DFT results

Compound, Space group, Functional, Density [g/cm³], Energy above competing phases [meV/atom], Cohesive energy [eV/atom]
monoclinic Rb2ScInO4, "P2/m, no. 10", r²SCAN, 5.42, 23, 4.72